Calculated properties

Compound, Symmetry, System, Method, Result, lab value
LiBO2, Pna21, -, DFT (r2SCAN), energy of formation -2.54 eV per atom, LiBO2 (P21/c): formation enthalpy -1032.2 kJ/mol (298.15 K)
cubic VRuSi, #216, -, DFT (r2SCAN), elastic Debye temperature 306.8 K, -
monoclinic IrPtSi₂, #11, -, DFT-PBEsol, lattice constant a 5.421 Å; lattice constant b 3.550 Å; lattice constant c 6.034 Å, -
orthorhombic RhOCl, #59, orbitals: Cl O Rh, r2SCAN+rVV10, exfoliation energy 17.5 meV/Å²; share of Cl s at the top of a free layer's filled states 0.0 %; share of Cl p at the top of a free layer's filled states 21 %; share of O s at the top of a free layer's filled states 0.0 %; share of O p at the top of a free layer's filled states 23 %; share of Rh s at the top of a free layer's filled states 0.0 %, -